CoAg$_{3}$Au$_{3}$In$_{5}$ [P3m1]
functional: PBEsol+DMFT
largest lasting magnetic moment of any d shell in the paramagnetic regime: 1.922 μB
maximum instantaneous local moment of a d shell: 1.995 μB